Computed values

crystal	symmetry	measured	functional	result
TaZn2	No. 194	-	r2SCAN	reflectance (450 nm) 48 %; reflectance (550 nm) 51 %; reflectance (633 nm) 59 %; reflectance (650 nm) 60 %
chromic sulfide	No. 2	Cr2S3 (hexagonal): ordered moment = 2.1 μB (for Cr, neutron diffraction)	r2SCAN	largest spin moment within a sphere 2.64 μB